[r2SCAN + spin-orbit coupling] orthorhombic calcium zirconium trioxide (No. 62), mobile electrons: maximum PF/τ at 300 K with a Seebeck coefficient of at least 100 μV/K in magnitude = 12 ×10¹⁰ W/(m K² s)
[HSE06] LiNbO3-type zinc metagermanate (No. 161), H at an interstitial site: (+1/0) charge transition level above the VBM = 3.67 eV, (+1/0) charge transition level below the CBM = 0.01 eV
[r2SCAN] orthorhombic Zr4Ni3Ir (No. 25): bare Drude plasma energy = 3.44 eV, smallest eigenvalue of the unscreened plasma frequency tensor = 3.06 eV, lowest plasmon excitation energy = 15.47 eV, localized surface plasmon resonance quality factor −ε1/ε2 at 633 nm = 0.03, αs (opaque sample) = 41 %, visible transmittance T_vis at a film thickness of 10 nm = 22 %
[r2SCAN] monoclinic SrPb2In2O8 (No. 11): atomic volume = 14.7 Å^3/atom
[r2SCAN] Mn3Fe (Pmmm), (102) surface: work function φ = 4.29 eV
[r2SCAN] Nb4PtC2 (Cmcm): abs. cross section per particle volume (small sphere in water, 400–700 nm) = 14 μm²/μm³, abs. cross section per particle volume (small sphere in water, 700–1350 nm) = 3.9 μm²/μm³
[r2SCAN+U+rVV10] orthorhombic CoCl2·H2O (No. 33): Neel temperature = 13 K, mean-field critical temperature = 28 K, θCW = 25 K, width of the magnon spectrum = 7.8 meV, spin-wave velocity along the fastest direction = 0.52 km/s, smallest spin wave velocity = 0.18 km/s
[r2SCAN] tetragonal Ca2FeAlAsO3 (No. 129): heat of formation = -2.46 eV/atom
[GW (G0W0@r2SCAN)] tetragonal SrMg2H6 (No. 123), neutral H-site vacancy (site 3 of 3), 72-atom cell (remark: doubtful): calculated largest gap near EF = 2.284 eV
[HSE06] aluminium nitride (AlN), Be–Be defect pair (Be_Al–Be_Al): metastable (0/−1) charge transition level above the VBM = 0.88 eV, metastable (0/−1) charge transition level below the CBM = 4.72 eV
[r2SCAN+rVV10] BaAcAsTe (R3m): average electron effective mass = 0.35 mₑ
[r2SCAN] monoclinic Sr2Pb3O8 (No. 12): r2SCAN-BTE κl ∥ a at 300 K = 5.08 W/mK, lattice thermal cond. κ_latt ∥ b (T = 300 K, r2SCAN, Boltzmann eq.) = 5.79 W/mK, κL along c at 300 K (r2SCAN-BTE) = 6.71 W/mK, phonon MFP at 50% of cumulative κL at 300 K from the Boltzmann transport equation with r2SCAN = 73.5 nm, isotropic average of the lattice thermal conductivity tensor at 300 K without isotopic disorder (phonon Boltzmann equation, r2SCAN meta-GGA) = 5.80 W/mK, relative weight of four-phonon processes in the scattering of heat-conducting phonons at 300 K (r2SCAN Boltzmann transport) = 4.3 %
[HSE06 + spin-orbit coupling] monoclinic Ba3Ga2Sb4 (No. 12), mobile electrons: thermopower at 300 K for a doping level of 1e+20 cm⁻³ = -11 μV K⁻¹, thermopower at 300 K for a doping level of 1e+21 cm⁻³ = -12 μV K⁻¹
[r2SCAN+rVV10] vertical BiOCl/GeH heterostructure of monolayers: interlayer binding energy = 7.67 meV/Å^2, separation between the two sheets = 2.67 Å, interfacial dipole = -0.0310 eV
[r2SCAN+rVV10 with HSE06 band edges] orthorhombic Na2PtO2 (001)/tetragonal BaTiO3 (110) interface: valence band step from BaTiO3 to Na2PtO2 = 1.97 eV, conduction band step from BaTiO3 to Na2PtO2 = 1.87 eV
[HSE06] cubic perovskite strontium metasilicate, at 10 GPa: calculated VBM–CBM gap = 5.41 eV